Calculated properties

Task: estimate the r²SCAN result for AgAuAl (No. 63) (remark: metallic, and in good metals electrons carry most of the heat).
Answer: bulk-to-shear modulus ratio 3.60, longitudinal wave speed cL 3.56 km s⁻¹, transverse elastic wave velocity vt 1.60 km s⁻¹, average speed of sound 1.81 km s⁻¹, Debye temperature θD 211 K and minimum lattice thermal conductivity 0.58 W m-1 K-1

Q: What does r²SCAN give for RuRh2Pd (R-3m) (remark: metallic, and in good metals electrons carry most of the heat)?
A: The bulk-to-shear modulus ratio is 1.95, the longitudinal wave speed cL is 5.99 km s⁻¹, the transverse elastic wave velocity vt is 3.31 km s⁻¹, the average speed of sound is 3.68 km s⁻¹, the Debye temperature θD is 456 K and the minimum lattice thermal conductivity is 1.2 W m-1 K-1.

Q: What does r²SCAN give for SrLu2S4 (No. 62)?
A: The bulk-to-shear modulus ratio is 1.77, the longitudinal wave speed cL is 4.62 km s⁻¹, the transverse elastic wave velocity vt is 2.62 km s⁻¹, the average speed of sound is 2.92 km s⁻¹, the Debye temperature θD is 303 K and the minimum lattice thermal conductivity is 0.67 W m-1 K-1.

Task: estimate the r²SCAN result for Cu5Zn4 (I4/mmm) (remark: metallic, and in good metals electrons carry most of the heat).
Answer: bulk-to-shear modulus ratio 3.44, longitudinal wave speed cL 4.63 km s⁻¹, transverse elastic wave velocity vt 2.12 km s⁻¹, average speed of sound 2.39 km s⁻¹, Debye temperature θD 307 K and minimum lattice thermal conductivity 0.92 W m-1 K-1